Simulation summary

1. Rh$_5$AuZn$_6$ (Immm): r²SCAN states at Fermi level with spin-orbit coupling 0.37 per eV per atom
2. VW$_3$ (Fm-3m): r²SCAN states at Fermi level with spin-orbit coupling 0.38 per eV per atom, cohesive energy with spin-orbit coupling 6.94 eV/atom